According to r²SCAN, PdCu4AgAu6 (Pmmm) has a total spin moment of 0.00 μB per formula unit.
According to r2SCANh, triclinic Hg8Zn7BeS16 (P1) has a magnetic moment per formula unit of 0.00 μB.